Calculated properties

We ran r2SCAN+U on RbAgPuBr6 (P-31c) and found that its distance to the convex hull is 25 meV/atom and its crystal density is 4.35 g/cm^3.